hexagonal nickel diselenide [P6₃/mmc] / PET-OMat-S (machine-learned potential) (remark: doubtful: it includes the strain energy of another functional's geometry) / energy relative to the pyrite structure: 121.9 meV/atom